formula	space group	case	functional	formation energy [eV/atom]
intermetallic MgFeIr2	Fm-3m	-	r²SCAN	-0.3
CaCo2As2	P-3m1	-	r²SCAN	-0.5
calcium cerium plutonium nitride (Ca2CePuN4)	P2/m	-	r²SCAN	-1.5
potassium copper ruthenium fluoride (KCuRuF6)	C2	-	r²SCAN	-2.1
strontium yttrium iron oxide (Sr2YFeO6)	Fm-3m	-	GGA-PBEsol	-2.5
Ba2CoO6P	Fm-3m	moments aligned ferromagnetically	GGA-PBEsol	-2.1
Ba4PbTe5	I4/mmm	-	GGA-PBEsol	-1.5
lanthanum indium telluride (La4In5Te13)	Pbam	-	GGA-PBEsol	-0.9